Simulation summary

r2SCAN with HSE06 band edges predicts that O vacancy in Bi2(SO4)(TeO3)2 in C2/c (site 8f at 0.08 0.01 0.3, in the growth that favours it most) (remark: further charges may be stable; From another starting structure this defect rearranged the whole cell, so a lower form exists, its energies are upper limits, and its levels may be wrong) has a defect formation energy at mid-gap of 1.05 eV.
r2SCAN with HSE06 band edges gives a fluorine-on-oxygen substitution in NaCa2Si3O8(OH) in P-1, #2 (2i site, fractional coordinates 0.37, 0.71, 0.35, growth regime where this defect forms most readily) a defect formation energy at mid-gap of 1.31 eV.
r2SCAN+rVV10 with HSE06 band edges predicts that an arsenic-on-sulfur substitution in β-gallium(II) sulfide in P63/mmc, #194 (at the allowed chemical potentials that minimize its formation energy) has a defect formation energy at mid-gap of 0.81 eV.
r2SCAN with HSE06 band edges predicts that a nitrogen-on-germanium substitution in Ge5Si11 in Cm, #8 (lattice site 2a (0.53 0 0.61), growth environment most favourable for its incorporation) has a defect formation energy at mid-gap of 3.68 eV.